First-principles data

- D022 VPt₃ (I4/mmm): DFT-r2SCAN root-mean-square displacement of V along one axis at 298 K 0.068 Å, root-mean-square displacement of Pt along one axis at 298 K 0.062 Å
- zinc indium vanadium oxide ZnIn₂VO₆ (P1): r2SCAN+U root-mean-square displacement of Zn along one axis at 298 K 0.086 Å, root-mean-square displacement of In along one axis at 298 K 0.069 Å, root-mean-square displacement of V along one axis at 298 K 0.065 Å, root-mean-square displacement of O along one axis at 298 K 0.079 Å